Computed values

At2 Cl4 Cs2 Pd1 (space group #139) by r2SCAN+rVV10 shifted to the HSE06 gap -> direct absorption onset at α = 10 μm⁻¹ 1.90 eV, theoretical maximum power conversion efficiency of a 0.5 μm thick solar cell from direct absorption 23.0 %